First-principles data

* Heusler GaNbNi2, (110) surface plane, GaNbNi2 termination above GaNbNi2: DFT-r2SCAN surface formation energy 1.99 J m-2
* IrLa2Pd [P21/m]: DFT-r2SCAN σ_abs/V for a small spherical nanoparticle in water at λ = 400–700 nm 13 μm²/μm³, σ_abs/V for a small spherical nanoparticle in water at λ = 700–1350 nm 6.1 μm²/μm³
* GaAlN2 [I-42d]: DFT-r2SCAN electron Fröhlich coupling constant 0.579, electron-polaron binding energy Eb 58 meV, polaronic electron mass 0.29 m₀, Frohlich coupling strength for holes 1.53, hole polaron stabilization energy 154 meV
* Ce2K3Se6Th [C2/m]: DFT-HSE06 theoretical bandgap 0.00 eV
* Br4CoRb2 [Pnma]: r2SCAN+U+rVV10 average electron effective mass 37.00 m₀
* Li2SrGeS4 [I-42m]: DFT-r2SCAN (remark: signs depend on the cell's orientation) electronic EO coefficient r63^el 1.38 pm/V, electronic EO coefficient r41^el 1.39 pm/V
* potassium metatitanate [Cmcm]: DFT-r2SCAN average atomic basin volume of potassium from Bader analysis 18.9 Å3, average atomic basin volume of titanium from Bader analysis 7.7 Å3, average atomic basin volume of oxygen from Bader analysis 16.5 Å3
* Ir3Sr2 [Cmce]: DFT-r2SCAN average volume per atom 22.8 Å³/atom
* Na2TlFeF6 [R3]: r2SCAN+U abs(m_spin) on Fe (SOC) 4.08 μB
* ε-dithulium trisulfide, 300 K: DFT-r2SCAN phonon frequency below which 50% of the heat is carried 36 1/cm, phonon frequency below which 90% of the heat is carried 101 1/cm
* ordered ZnSe0.5S0.5 [P-4m2], vacant Se site (Va_Se): r2SCAN with HSE06 band edges (remark: further charges may be stable) (+2/0) thermodynamic transition level above the valence band edge 1.37 eV, (+2/0) thermodynamic transition level below the conduction band edge 1.39 eV, (0/-2) thermodynamic transition level above the valence band edge 2.35 eV, (0/-2) thermodynamic transition level below the conduction band edge 0.41 eV
* BeHg2Te3 [Cmc21]: r2SCAN+rVV10 stiffness matrix element C44 16.1 GPa, stiffness matrix element C55 15.9 GPa, stiffness matrix element C66 18.6 GPa
* CuF9K3Ni2 [C2/m]: r2SCAN+U energy above the convex hull 11 meV atom⁻¹, D_calc 4.00 g/cm³
* Cl3NNd2 [Pbcn]: DFT-HSE06 (remark: 4f levels left out) theoretical bandgap 4.45 eV
* Ba2MoO5 [Pna21]: DFT-r2SCAN (remark: signs depend on the cell's orientation) second-harmonic generation coefficient d33 1.59 pm/V, second-harmonic generation coefficient d31 1.46 pm/V, second-harmonic generation coefficient d32 -0.73 pm/V
* cubic perovskite BaMoO3 [Pm-3m], -3% uniaxial strain along [111]: DFT-HSE06 lowest zone-centre optic mode frequency (negative when imaginary) 138.9 1/cm